## C18H4Br4N4S4 (space group P-1)
GAM results
calculated VBM–CBM gap: 1.35 eV

## CGaTi2 (space group R3m), uniaxial [1-100] strain of +2%
DFT-LDA results
calculated VBM–CBM gap: 0.00 eV

## Bi2Cs2SrZn (space group P-4m2)
TASK results
calculated VBM–CBM gap: 1.12 eV

## PdO2F2 (space group P-1), +1.6% biaxial strain in the (100) plane
HSE06+D3(BJ) results
calculated VBM–CBM gap: 2.09 eV

## As4SiSr4 (space group P42/nmc)
HSE results
calculated VBM–CBM gap: 0.98 eV

## Sc4SnTe4 (space group C2/m)
r2SCAN+rVV10 results
calculated VBM–CBM gap: 0.00 eV

## Ag3Pd5 (space group Cm)
rev-vdW-DF2 results
calculated VBM–CBM gap: 0.00 eV

## Mo2Os2TaV3 (space group Pn-3m)
OFR2 results
calculated VBM–CBM gap: 0.00 eV

## FeIn2Si (space group Cm)
r²SCAN results
calculated VBM–CBM gap: 0.00 eV

## Cs2I6Th(0001) (space group P-3m1), t_film = 6.8 Å
HSE results
calculated VBM–CBM gap: 4.27 eV

## LiO5RbSi2 (space group P21)
HSE results
calculated VBM–CBM gap: 6.61 eV

## MgO5Si2 (space group Pnna)
HSE results
calculated VBM–CBM gap: 6.83 eV

## Cu4YZn2(100) (space group I4/mmm), t_film = 15.9 Å
HSE results
calculated VBM–CBM gap: 0.00 eV

## Al3B4CdO12 (space group R32)
HSE results
calculated VBM–CBM gap: 0.00 eV

## Sb3Te6Y (space group P21/m)
HSE results
calculated VBM–CBM gap: 0.70 eV

## Ga2S2Te (space group Cc), uniaxial strain ∥ [100]: +3%, transverse dimensions constant
B1WC results
calculated VBM–CBM gap: 2.65 eV

## Li9MnFe6(PO4)8 (space group Pm)
r2SCAN+U results
calculated VBM–CBM gap: 0.51 eV

## CErF2Tb (space group P3m1)
HSE results
remark: 4f levels left out
calculated VBM–CBM gap: 1.91 eV

## C10H18CuN6S2 (space group P-1)
HSE results
calculated VBM–CBM gap: 2.22 eV

## zinc silicate-V
vdW-DF2 results
calculated VBM–CBM gap: 2.73 eV
observed: Zn2SiO4 (willemite, R-3): band gap = 5.4 eV

## FeIn2O4 (space group I41/amd)
HSE results
calculated VBM–CBM gap: 0.94 eV

## manganese metasilicate (space group Pbcn)
HSE results
calculated VBM–CBM gap: 4.18 eV

## low-temperature orthorhombic NaCN (space group Pmmn), (001) surface, 9.7 Å film
DFT-LDA results
calculated VBM–CBM gap: 4.20 eV

## Na4MnSn3S8 (space group R-3m)
HSE results
calculated VBM–CBM gap: 0.00 eV